Formula, Symmetry, Case, Functional, Remark, Result
SrGaAsO, "Cmcm, no. 63", -, r2SCAN+rVV10, -, calculated density 5.40 g cm⁻³; E_hull (compound itself excluded from the hull) 167 meV per atom; cohesive energy per atom 4.38 eV per atom
Ba3LaScS6, "R-3c, no. 167", electron transport, HSE06+SOC, -, highest power factor normalised by the relaxation time at 300 K 21 ×10¹⁰ W/(m K² s); highest power factor normalised by the relaxation time at 600 K 29 ×10¹⁰ W/(m K² s); highest power factor normalised by the relaxation time at 900 K 30 ×10¹⁰ W/(m K² s)
CeFeSi, P4/nmm, -, r2SCAN meta-GGA, -, real dielectric function ε1(633 nm) 0.07; imaginary part of the dielectric function at 633 nm 16
Y2Ni3B6, Cmmm, -, r2SCAN meta-GGA, -, volume 10 A^3/atom
ZnInGaSe4, I-4, -, r2SCAN+rVV10 and r2SCAN, -, Fröhlich polaron constant α of conduction electrons 0.393; binding energy of the electron polaron 11 meV; e⁻ polaron eff. mass 0.16 m_0; hole–LO-phonon Fröhlich coupling αh 0.802; binding energy of the hole polaron 22 meV
amorphous WO3, -, "S-on-O substitution (S_O), ⟨…⟩ over sites", HSE06 hybrid DFT, this method failed its lab check; a learned potential made the glass, double donor level (2+/1+) above Ev 2.87 eV; double donor level (2+/1+) below Ec 0.89 eV; donor level (1+/0) above Ev 1.88 eV; donor level (1+/0) below Ec 1.88 eV; transition level (2+/0) above Ev 2.38 eV; transition level (2+/0) below Ec 1.39 eV
BaSiAs2, "C2/c, no. 15", -, r2SCAN+rVV10 shifted to the HSE06 gap, -, long-wavelength refractive index 3.01; electronic contribution to the dielectric constant 9.06; real part of the complex refractive index at 589 nm 3.50; optical birefringence (λ → ∞) 0.017; optical birefringence at 589 nm 0.041; threshold energy for direct absorption of 1 per micrometer 1.93 eV
Na[B(OH)3][B3O3F2(OH)2], "P-1, no. 2", -, r2SCAN meta-GGA, -, average Na Bader charge 0.92 e; average H Bader charge 0.65 e; average B Bader charge 2.44 e; average O Bader charge -1.52 e; average F Bader charge -0.87 e
C20H17N3O3, P1, at 1.5 GPa, CAM-B3LYP, -, calculated minimum direct band gap 6.906 eV
Sc5CuAl4, "P4/mmm, no. 123", -, r2SCAN meta-GGA, -, spectral reflectance R(λ) at 450 nm 50 %; spectral reflectance R(λ) at 550 nm 54 %; spectral reflectance R(λ) at 633 nm 55 %; spectral reflectance R(λ) at 650 nm 56 %
Sr6Pb2SO, "Fm-3m, no. 225", -, MACE-MPA-0+D3(BJ) (machine-learned potential), -, volume 30 A^3/atom
Ti3NbZn8, "P3m1, no. 156", -, r2SCAN meta-GGA, -, formation energy -0.3 eV per atom